* Ga2GeTe (I-42d): r²SCAN+rVV10 and r²SCAN electron Frohlich coupling 0.061, electron polaron binding 1.4 meV, electron polaron mass 0.048 m_e, hole Frohlich coupling 0.145, hole polaron binding 3.4 meV, hole polaron mass 0.25 m_e